Computed values

BaLaPd₁₀ (Pmmm) by r2SCAN meta-GGA → unit cell volume 226.7 Å³, number of atoms in the cell 12